DFT results

Formula & Space group & Theory & Remark & Result & experiment \\
\hline
Cs$_{2}$CoPd$_{3}$F$_{12}$ & P-1, triclinic & r²SCAN+U shifted to the HSE06 gap & - & refractive index extrapolated to infinite wavelength 1.89; optical dielectric constant 3.56; real part of the complex refractive index at 589 nm 2.31; zero-frequency electronic birefringence Δn(0) 0.201; birefringence (λ = 589 nm) 0.629; photon energy hν at the 1 per micron onset of direct absorption 2.09 eV & - \\
beta-Pu$_{2}$O$_{3}$ & - & r²SCAN shifted to the HSE06 gap & - & n$_{o}$(589 nm) 3.32; refractive index at 589 nm for light polarized along c 3.48 & Pu2O3 (phase not stated): refractive index 2.44 (at 671 nm) \\
MgGaN & P4/nmm & r²SCAN + spin-orbit coupling & The undoped crystal's own electrons and holes change the coefficient by 10 μV/K or more up to 10²¹ per cm³ at 300 K, up to 10²¹ at 600 K and up to 10²¹ at 900 K, and the second set's often at heavier doping and lower temperature too. Those values, of which some even have their sign reversed, hang on the overlap, and on giving electrons and holes the same relaxation time. r2SCAN can close a real gap & relaxation-time-normalized electrical conductivity of the undoped crystal at 300 K 760 ×10¹⁸ per Ω m s; relaxation-time-normalized electrical conductivity of the undoped crystal at 600 K 760 ×10¹⁸ per Ω m s; relaxation-time-normalized electrical conductivity of the undoped crystal at 900 K 760 ×10¹⁸ per Ω m s & - \\
MgSbTe2I & R-3m & rev-vdW-DF2 & - & ρ$_{calc}$ 5.43 g/cm^3; formation energy ΔE$_{cp}$ relative to the most competing phases 13 meV per atom & - \\
LiTiVO$_{4}$ & Imma, orthorhombic & r²SCAN+U & - & ρ$_{calc}$ 3.84 g/cm^3; formation energy ΔE$_{cp}$ relative to the most competing phases -2 meV per atom & - \\
a-In0.81Sn0.19O1.595 & - & r2SCAN & a learned potential made the glass & low-frequency dielectric constant 15.692 & - \\
CaYCuS$_{3}$ & P2$_{1}$/m, monoclinic & r2SCAN & - & cell volume per atom 21.3 A^3/atom & - \\
Hg$_{3}$BeTe$_{4}$ & P-43m, cubic & HSE06 + spin-orbit coupling & - & intrinsic carrier concentration n$_{i}$ at T = 600 K 2e+16 per cm³; intrinsic carrier concentration n$_{i}$ at T = 900 K 3.1e+17 per cm³ & - \\